DFT results

formula, symmetry, method, result
ThSc2ZrSb2, P2221, r²SCAN+rVV10, unit cell volume (Z = 2) 304.0 Å³
Ca3GaO, Pm-3m, TPSS, unit cell volume (5 atoms) 110.5 Å³
Cd2AsH, P4/mmm, MACE-MPA-0 (machine-learned potential), unit cell volume (4 atoms) 74.64 Å³
cubic SnSrO3, No. 221, DFT (PBEsol), unit cell volume (5 atoms) 66.69 Å³
rhombohedral NiPt3S8, No. 166, HSE06+D3, "unit cell volume (hexagonal axes, Z = 3) 690.4 Å³; volume per atom 19.18 Å³"
Ag3CoAl4, P4/mmm, MACE-MPA-0 (machine-learned potential), unit cell volume 121.9 Å³; number of atoms in the cell 8
hexagonal SnAgAu2, No. 187, BLYP, unit cell volume 98.09 Å³; number of atoms in the cell 4; volume per atom 24.52 Å³
TaV4CN4, P3m1, SevenNet-0 (machine-learned potential), unit cell volume (Z = 1) 93.61 Å³; volume per atom 9.361 Å³
RbSnCl3, P213, r2SCAN meta-GGA, unit cell volume (20 atoms) 754.0 Å³; volume per atom 37.70 Å³
tetragonal Al4Ga3CuCa2, No. 115, r2SCAN meta-GGA, unit cell volume (Z = 1) 192.0 Å³
TiPd8, I4/mmm, MEAM (force field), unit cell volume 266.4 Å³; number of atoms in the cell 18
Y2Mg3Zn5, Amm2, DFT (PBEsol), unit cell volume 399.7 Å³; number of atoms in the cell 20
monoclinic Os2Bi5O12, No. 12, r2SCAN meta-GGA, unit cell volume 557.8 Å³; number of formula units Z 2
Td-IrNbTe4, -, r²SCAN+rVV10, unit cell volume 641.0 Å³; number of atoms in the cell 24
monoclinic PtTaTe4, No. 10, rVV10, unit cell volume (6 atoms) 171.8 Å³
CuZrF6, R-3, rev-vdW-DF2, unit cell volume (hexagonal axes) 332.0 Å³; number of atoms in the cell 24
monoclinic TaInO4, -, r2SCAN meta-GGA, unit cell volume 145.3 Å³; number of formula units Z 2
Ba2AgGa7, P-4m2, r2SCAN meta-GGA, unit cell volume (10 atoms) 225.8 Å³; volume per atom 22.58 Å³
tetragonal BiZnBaSb, No. 139, PET-OMAD-S (machine-learned potential), unit cell volume (16 atoms) 480.6 Å³; volume per atom 30.04 Å³
cubic CdFeSm4, No. 216, DFT (PBE), unit cell volume 2563 Å³; number of formula units Z 16
orthorhombic Fe2MnSiGe, No. 25, DFT (PBEsol), unit cell volume (20 atoms) 245.6 Å³
orthorhombic Sr3GeO, No. 74, OFR2, unit cell volume 504.2 Å³; number of formula units Z 4; volume per atom 25.21 Å³
monoclinic HgPbSnO2Cl2, No. 8, MACE-MPA-0 (machine-learned potential), unit cell volume 318.8 Å³; number of atoms in the cell 14
rhombohedral Co3IrY2, No. 166, r2SCAN meta-GGA, unit cell volume (hexagonal axes) 292.4 Å³; number of formula units Z 3; volume per atom 16.24 Å³